With r2SCAN + spin-orbit coupling, we obtain for Cl6InRbTh (space group P-31c) a r2SCAN gap with the coupling of 3.55 eV.

With r2SCAN+rVV10, we obtain for GeK3Se3 (space group C2/m) an electrons per atom (filled shells, K 3p) of 6.0, a band centre from the valence band top (filled shells, K 3p) of -13.42 eV, an electrons per atom (filled shells, Ge 4s) of 1.3, a band centre from the valence band top (filled shells, Ge 4s) of -8.73 eV, an electrons per atom (filled shells, Ge 4p) of 2.4 and an electrons per atom (filled shells, Se 4p) of 4.9.

Calculations on BaSr2MnS4 (space group Cmcm) with r2SCAN+rVV10 yield a quadrupole coupling size (Sr) of 17.4 MHz, a highest NQR line (Sr) of 2.90 MHz, a field gradient Vzz (Mn) of -1.18 ×10²¹ V/m², a field gradient's asymmetry (Mn) of 0.58, a quadrupole coupling size (Mn) of 9.42 MHz and a highest NQR line (Mn) of 2.67 MHz.

With HSE06, we obtain for C6H8AgBrN2 (space group P21/c) a calculated least direct gap of 3.74 eV and a calculated band gap with spin-orbit coupling of 3.72 eV.